DFT results

According to diffusion Monte Carlo on cohesion (with LDA's fixed nodes), α-quartz SiO2 has a cohesive energy by diffusion Monte Carlo of 6.50 eV per atom. Measurements on it find a cohesive energy of 1851 kJ/mol (quartz, 0 K).
According to r2SCAN with HSE06 band edges, the AlGaAs2(110)–PdIn interface (remark: this method failed a lab check: a barrier's change between two contacts on one III–V crystal; this method failed a lab check: a barrier's change between two nitrides or other such compounds on Si or Ge) has an electron barrier of 1.01 eV and a hole barrier of 0.732 eV.
According to DFT-r2SCAN, HoDy2Rb3O6 (space group C2/m) (remark: 4f levels left out) has an energy above hull of 2 meV/atom and a density of 6.87 g/cm³.
According to DFT-r2SCAN, YIrSi2 (space group Cmcm) has a shear modulus of 45.1 GPa, a Young's modulus of 122 GPa, a Poisson ratio of 0.36, a density of 7.83 g/cm³, a hydrostatic bulk modulus of 139 GPa and a universal anisotropy index of 0.36.